r2SCAN + spin-orbit coupling run on Ti2SrBaO6 in #107, CB electrons finished: Seebeck coefficient at 300 K (doping 1e+18 per cm³) = -524 μV/K, Seebeck coefficient at 300 K (doping 1e+19 per cm³) = -328 μV/K, Seebeck coefficient at 300 K (doping 1e+20 per cm³) = -152 μV/K, Seebeck coefficient at 300 K (doping 1e+21 per cm³) = -36 μV/K
DFT-r2SCAN run on Ca3Ta3VN8 in R-3m finished: quadrupole coupling size (Ta) = 914 MHz, highest NQR line (Ta) = 192 MHz, field gradient Vzz (V) = -5.75 ×10²¹ V/m², field gradient's asymmetry (V) = 0.46, quadrupole coupling size (V) = 7.23 MHz, highest NQR line (V) = 1.52 MHz